First-principles data

According to DFT-r2SCAN, CaLaY (I4mm) has an energy above the hull (EAH) of 59 meV atom⁻¹, a cohesive energy E_c of 3.32 eV atom⁻¹, an electronic density of states at the Fermi level N(E_F) of 1.01 per eV per atom, a band-structure Sommerfeld coefficient γ_band of 7.14 mJ/(mol K²) and a ρ of 3.88 g cm⁻³.
According to DFT-r2SCAN, tetragonal Mn2CoIr9 (P4/mmm) has an energy above the hull (EAH) of 30 meV atom⁻¹, a cohesive energy E_c of 6.42 eV atom⁻¹, an electronic density of states at the Fermi level N(E_F) of 0.84 per eV per atom, a band-structure Sommerfeld coefficient γ_band of 23.6 mJ/(mol K²), a ρ of 19.05 g cm⁻³ and a formation energy with SOC of -0.155 eV atom⁻¹.
According to r²SCAN+rVV10, monoclinic KCr2Te4 (P2/m) has an energy above the hull (EAH) of 13 meV atom⁻¹, a cohesive energy E_c of 3.26 eV atom⁻¹, an electronic density of states at the Fermi level N(E_F) of 0.22 per eV per atom, a band-structure Sommerfeld coefficient γ_band of 3.71 mJ/(mol K²), a ρ of 4.95 g cm⁻³ and a formation energy with SOC of -0.622 eV atom⁻¹.
At the DFT-r2SCAN level, orthorhombic ZrMn6Ga6 (Imm2) shows an energy above the hull (EAH) of 43 meV atom⁻¹, a cohesive energy E_c of 3.50 eV atom⁻¹, an electronic density of states at the Fermi level N(E_F) of 0.40 per eV per atom, a band-structure Sommerfeld coefficient γ_band of 12.2 mJ/(mol K²) and a ρ of 7.10 g cm⁻³.
At the DFT-r2SCAN level, Sr2Mg4Ag3Zn (P-4m2) shows an energy above the hull (EAH) of 66 meV atom⁻¹, a cohesive energy E_c of 2.21 eV atom⁻¹, an electronic density of states at the Fermi level N(E_F) of 0.51 per eV per atom, a band-structure Sommerfeld coefficient γ_band of 11.9 mJ/(mol K²) and a ρ of 4.40 g cm⁻³.
According to DFT-r2SCAN, LaGa3(BO3)4 (R32) has a C_V at 50 K of 36 J/(mol K), a C_V at 100 K of 116 J/(mol K), a C_V at 200 K of 238 J/(mol K), a C_V at 298 K of 312 J/(mol K), a C_V at 600 K of 422 J/(mol K) and a C_V at 1000 K of 466 J/(mol K).
According to PET-OMat, by thermodynamic integration, hexagonal Ta3CoB5 (P-62m) has a melting temperature T_m calculated with a foundation potential of 2066 K, a latent heat of fusion (universal MLIP) of 261.9 kJ/mol and a ΔV_fus/V from a universal MLIP of 6.1 %.
According to PBEsol+DMFT, rhombohedral ScTiP2 (R-3m) (at the lattice parameters of ScHfP2) has a Sommerfeld parameter γ of 6.800 mJ/(mol K²).